CaIrIn2Al2 (space group Pmma) was studied in r²SCAN, where its conventional cell volume (12 atoms) equals 247.6 Å³.